Compound, Space group, System, Functional, Remark, Result
Hf2AgN, No. 63, -, r²SCAN, -, number of 5d electrons per hafnium atom in filled states 2.8; mean energy of the filled hafnium 5d states measured from the Fermi level -2.93 eV; number of 4d electrons per silver atom in filled states 9.7; mean energy of the filled silver 4d states measured from the Fermi level -5.27 eV; number of 2p electrons per nitrogen atom in filled states 4.0; mean energy of the filled nitrogen 2p states measured from the Fermi level -5.75 eV
Sr3EuCl8, No. 139, -, HSE06, -, computed electronic band gap 3.89 eV
RuCoNiAl3, No. 164, P-3m1 atomic arrangement with 100% mixed pairs, LDA, doubtful: it includes the strain energy of another functional's geometry, total energy with respect to the P3m1-ordered phase -1.493 meV per atom
ordered Hg0.5Cd0.5O, No. 166, -, r²SCAN, -, wavenumber of the highest-lying longitudinal polar phonon 706 cm-1